DFT results

crystal  space group  functional  shear modulus of elasticity [GPa]  Young's modulus [GPa]  Poisson's ratio  crystallographic density Dx [g/cm^3]  bulk modulus of elasticity [GPa]  universal anisotropy factor AU
CaLa₃Rh₈  R3m, rhombohedral  DFT (r2SCAN)  46.2  125  0.35  9.60  142  0.43